DFT results

| Compound | Symmetry | Method | Result |
|---|---|---|---|
| Ba2TiSnO6 | P4/mmm | PBEsol | conventional cell volume 133.1 Å³; number of atoms in the cell 10 |
| intermetallic SrCa2Pt9 | R-3m | MACE-MPA-0 (machine-learned potential) | conventional cell volume (hexagonal axes, 36 atoms) 685.2 Å³ |
| RaGa2Br8 | C2/m | r2SCAN+rVV10 | conventional cell volume (22 atoms) 756.8 Å³ |
| magnesium zinc oxide Mg5Zn2O7 | Cmc21 | HSE06 | conventional cell volume 663.0 Å³; number of atoms in the cell 56; volume per atom 11.84 Å³ |
| indium gallium arsenide InGa4As5 | P21 | r2SCAN+rVV10 | conventional cell volume (20 atoms) 470.2 Å³ |
| lead silicide Pb2Si | Fm-3m | PBEsol | conventional cell volume (12 atoms) 341.6 Å³ |
| rubidium gallium fluoride Rb2GaF5 | P4/mmm | PBEsol | conventional cell volume 149.7 Å³; number of formula units Z 1 |
| copper gold indium telluride CuAuIn2Te4 | P-421m | r2SCAN+rVV10 | conventional cell volume (16 atoms) 498.7 Å³; volume per atom 31.17 Å³ |